{"compound": "EuBiSb", "space_group": "Cmcm", "method": "r²SCAN+rVV10", "DOS at the Fermi level [per eV per atom]": 0.43}
{"compound": "Pt2Au", "space_group": "I4/mmm", "method": "OFR2", "average DOS within approximately ±0.2 eV of the Fermi level [states/eV per atom]": 1.239, "Fermi-surface average of v_F [10⁵ m/s]": 3.645}